DFT results

r2SCAN gives Ga3MgSr (space group #63) an energy above hull (E_hull) of 56 meV atom⁻¹, a cohesive energy of the solid of 2.81 eV atom⁻¹, a density of states at the Fermi energy of 0.35 per eV per atom, an unrenormalized Sommerfeld coefficient γ0 of 4.10 mJ/(mol K²) and a volumetric mass density of 4.56 g/cm³. r2SCAN predicts that In4Mg7 (space group #187) has an energy above hull (E_hull) of 11 meV atom⁻¹, a cohesive energy of the solid of 2.08 eV atom⁻¹, a density of states at the Fermi energy of 0.26 per eV per atom, an unrenormalized Sommerfeld coefficient γ0 of 6.8 mJ/(mol K²) and a volumetric mass density of 4.06 g/cm³. r2SCAN gives Pt5Rh4Ni (space group #47) an energy above hull (E_hull) of 21 meV atom⁻¹, a cohesive energy of the solid of 5.52 eV atom⁻¹, a density of states at the Fermi energy of 1.41 per eV per atom, an unrenormalized Sommerfeld coefficient γ0 of 33.2 mJ/(mol K²), a volumetric mass density of 16.79 g/cm³ and a ΔEf with SOC of -0.041 eV atom⁻¹. r2SCAN predicts that Al5Rh2Ac (space group #71) has an energy above hull (E_hull) of 0.0 meV atom⁻¹, a cohesive energy of the solid of 4.86 eV atom⁻¹, a density of states at the Fermi energy of 0.40 per eV per atom, an unrenormalized Sommerfeld coefficient γ0 of 7.44 mJ/(mol K²), a volumetric mass density of 6.24 g/cm³ and a ΔEf with SOC of -0.817 eV atom⁻¹. r2SCAN gives Sn4Rh2Y3 (space group #12) an energy above hull (E_hull) of 37 meV atom⁻¹, a cohesive energy of the solid of 4.84 eV atom⁻¹, a density of states at the Fermi energy of 0.54 per eV per atom, an unrenormalized Sommerfeld coefficient γ0 of 11.52 mJ/(mol K²), a volumetric mass density of 7.43 g/cm³ and a ΔEf with SOC of -0.812 eV atom⁻¹. r2SCAN gives AlZnAg2Sc4 (space group #166) an energy above hull (E_hull) of 10 meV atom⁻¹, a cohesive energy of the solid of 3.71 eV atom⁻¹, a density of states at the Fermi energy of 0.69 per eV per atom, an unrenormalized Sommerfeld coefficient γ0 of 13.04 mJ/(mol K²) and a volumetric mass density of 5.17 g/cm³. r2SCAN gives InZn8Ag4 (space group #25) an energy above hull (E_hull) of 51 meV atom⁻¹, a cohesive energy of the solid of 1.97 eV atom⁻¹, a density of states at the Fermi energy of 0.24 per eV per atom, an unrenormalized Sommerfeld coefficient γ0 of 7.3 mJ/(mol K²) and a volumetric mass density of 8.35 g/cm³. r2SCAN gives Y6PtSn2 (space group P-62m) an energy above hull (E_hull) of 35 meV atom⁻¹, a cohesive energy of the solid of 4.92 eV atom⁻¹, a density of states at the Fermi energy of 0.56 per eV per atom, an unrenormalized Sommerfeld coefficient γ0 of 11.88 mJ/(mol K²), a volumetric mass density of 6.38 g/cm³ and a ΔEf with SOC of -0.814 eV atom⁻¹. r2SCAN gives Al4AgSr (space group #63) an energy above hull (E_hull) of 112 meV atom⁻¹, a cohesive energy of the solid of 3.32 eV atom⁻¹, a density of states at the Fermi energy of 0.23 per eV per atom, an unrenormalized Sommerfeld coefficient γ0 of 3.24 mJ/(mol K²) and a volumetric mass density of 4.09 g/cm³. r2SCAN gives AlNi2Ti3 (space group #26) an energy above hull (E_hull) of 87 meV atom⁻¹, a cohesive energy of the solid of 4.85 eV atom⁻¹, a density of states at the Fermi energy of 0.59 per eV per atom, an unrenormalized Sommerfeld coefficient γ0 of 8.28 mJ/(mol K²) and a volumetric mass density of 5.50 g/cm³. r2SCAN gives AuAgZr (space group #44) an energy above hull (E_hull) of 40 meV atom⁻¹, a cohesive energy of the solid of 4.35 eV atom⁻¹, a density of states at the Fermi energy of 0.50 per eV per atom, an unrenormalized Sommerfeld coefficient γ0 of 3.54 mJ/(mol K²), a volumetric mass density of 11.74 g/cm³ and a ΔEf with SOC of -0.378 eV atom⁻¹. r2SCAN+rVV10 predicts that SnGaPo (space group #166) has an energy above hull (E_hull) of 48 meV atom⁻¹, a cohesive energy of the solid of 3.10 eV atom⁻¹, a density of states at the Fermi energy of 0.018 per eV per atom, an unrenormalized Sommerfeld coefficient γ0 of 0.12 mJ/(mol K²), a volumetric mass density of 6.54 g/cm³ and a ΔEf with SOC of -0.073 eV atom⁻¹. r2SCAN predicts that Ag3Pd12Cr (space group #123) has an energy above hull (E_hull) of 11 meV atom⁻¹, a cohesive energy of the solid of 3.89 eV atom⁻¹, a density of states at the Fermi energy of 1.22 per eV per atom, an unrenormalized Sommerfeld coefficient γ0 of 45.9 mJ/(mol K²) and a volumetric mass density of 11.24 g/cm³. r2SCAN+rVV10 predicts that Os2Tl5Br12 (space group #2) has an energy above hull (E_hull) of 114 meV atom⁻¹, a cohesive energy of the solid of 2.99 eV atom⁻¹, a density of states at the Fermi energy of 0.39 per eV per atom, an unrenormalized Sommerfeld coefficient γ0 of 17.3 mJ/(mol K²), a volumetric mass density of 6.07 g/cm³ and a ΔEf with SOC of -0.490 eV atom⁻¹. r2SCAN gives AlGaMg (space group #187) an energy above hull (E_hull) of 75 meV atom⁻¹, a cohesive energy of the solid of 2.76 eV atom⁻¹, a density of states at the Fermi energy of 0.32 per eV per atom, an unrenormalized Sommerfeld coefficient γ0 of 2.25 mJ/(mol K²) and a volumetric mass density of 3.71 g/cm³. r2SCAN gives Mg4HfZn5 (space group P4/mmm) an energy above hull (E_hull) of 58 meV atom⁻¹, a cohesive energy of the solid of 2.17 eV atom⁻¹, a density of states at the Fermi energy of 0.30 per eV per atom, an unrenormalized Sommerfeld coefficient γ0 of 7.1 mJ/(mol K²), a volumetric mass density of 5.78 g/cm³ and a ΔEf with SOC of -0.109 eV atom⁻¹.